{"formula": "cubic AuAgSb", "sg": "F-43m", "xc": "DFT (PBEsol)", "conventional cell volume [Å³]": 265.1, "number of formula units Z": 4, "volume per atom [Å³]": 22.09}
{"formula": "monoclinic UPdAs", "sg": "C2/m", "xc": "DFT (r2SCAN)", "conventional cell volume [Å³]": 250.6, "number of atoms in the cell": 12}
{"formula": "monoclinic Ag2Cu2TeO6", "sg": "C2/m", "xc": "hybrid DFT (HSE06)", "remark": "not the ground state", "conventional cell volume [Å³]": 314.6, "number of atoms in the cell": 22, "volume per atom [Å³]": 14.30}
{"formula": "cubic MgHfCuZn", "sg": "F-43m", "xc": "DFT (r2SCAN)", "conventional cell volume (Z = 4) [Å³]": 260.8}